{"formula": "Ti-Os-Co-Ga compound TiOsCoGa", "sg": "F-43m", "xc": "r2SCAN", "unit-cell volume [Å³]": 211.2, "number of atoms in the cell": 16}
{"formula": "PtAuAg2", "sg": "R3m", "xc": "PBEsol", "unit-cell volume (hexagonal axes) [Å³]": 193.8, "number of formula units Z": 3}
{"formula": "In2Al4N5P", "sg": "P3m1", "xc": "r2SCAN", "unit-cell volume (12 atoms) [Å³]": 161.7, "volume per atom [Å³]": 13.47}
{"formula": "Ga2InNSb2", "sg": "Imm2", "xc": "r2SCAN", "unit-cell volume (12 atoms) [Å³]": 281.8}
{"formula": "Ba4N2HBr", "sg": "R-3m", "xc": "PBEsol", "unit-cell volume (hexagonal axes) [Å³]": 613.4, "number of formula units Z": 3}
{"formula": "MgPb2Zn2Se5 (magnesium lead zinc selenide)", "sg": "I-4m2", "xc": "vdW-DF3-opt2", "unit-cell volume (Z = 2) [Å³]": 583.3}
{"formula": "Hg4CdSe5 (mercury cadmium selenide)", "sg": "I-4m2", "xc": "r²SCAN+rVV10", "unit-cell volume [Å³]": 577.6, "number of formula units Z": 2}
{"formula": "Ti2BC", "sg": "C2/m", "xc": "r2SCAN", "unit-cell volume (Z = 32) [Å³]": 1375}
{"formula": "La2Mn7As4 (lanthanum manganese arsenide)", "sg": "Pmn2_1", "xc": "PBE", "unit-cell volume (Z = 2) [Å³]": 433.9, "volume per atom [Å³]": 16.69}
{"formula": "Cs5AuP2 (cesium gold phosphide)", "sg": "R-3m", "xc": "PET-OMAD-S (machine-learned potential)", "unit-cell volume (hexagonal axes) [Å³]": 860.1, "number of formula units Z": 3}
{"formula": "AgZn2GaTe4", "sg": "I-4", "xc": "r²SCAN+rVV10", "unit-cell volume [Å³]": 465.8, "number of formula units Z": 2}
{"formula": "Li-Rh-Ga compound Li2RhGa", "sg": "F-43m", "xc": "N12", "unit-cell volume [Å³]": 206.9, "number of atoms in the cell": 16}
{"formula": "Mg-Y-Lu compound Mg2YLu3", "sg": "C2", "xc": "PBE", "unit-cell volume (Z = 2) [Å³]": 337.5}
{"formula": "ordered In0.5Ga0.5Sb", "sg": "Cm", "xc": "r2SCAN", "unit-cell volume [Å³]": 204.6, "number of atoms in the cell": 8, "volume per atom [Å³]": 25.58}
{"formula": "MgZn3SeTe3", "sg": "Amm2", "xc": "MACE-MPA-0 (machine-learned potential)", "unit-cell volume [Å³]": 472.7, "number of formula units Z": 2}
{"formula": "Na2Cu2SeS", "sg": "P-6m2", "xc": "r²SCAN+rVV10", "unit-cell volume [Å³]": 110.5, "number of formula units Z": 1}
{"formula": "alpha-quartz GeO2", "sg": "P3_221", "xc": "MACE-MPA-0 (machine-learned potential)", "unit-cell volume (Z = 3) [Å³]": 129.3}
{"formula": "NaZnCdInS4", "sg": "Cm", "xc": "PBEsol", "unit-cell volume (16 atoms) [Å³]": 380.5}
{"formula": "Ti-Sn compound TiSn2", "sg": "I4/mcm", "xc": "r2SCAN", "unit-cell volume (12 atoms) [Å³]": 276.0}
{"formula": "anatase-type ZrO2", "xc": "rigid-ion Morse (force field)", "unit-cell volume (Z = 4) [Å³]": 171.0}
{"formula": "NaNbO3", "sg": "R3c", "xc": "r²SCAN+rVV10", "unit-cell volume (hexagonal axes) [Å³]": 354.6, "number of formula units Z": 6, "volume per atom [Å³]": 11.82}
{"formula": "TiSnSe4", "sg": "P2/m", "xc": "LDA", "unit-cell volume (6 atoms) [Å³]": 136.1, "volume per atom [Å³]": 22.69}
{"formula": "MgZn2S2Se", "sg": "P3m1", "xc": "PET-MAD-S 1.6 (machine-learned potential)", "unit-cell volume [Å³]": 130.0, "number of atoms in the cell": 6}
{"formula": "CaFe2O4-type CaGa2O4", "xc": "r²SCAN0", "unit-cell volume (28 atoms) [Å³]": 281.4}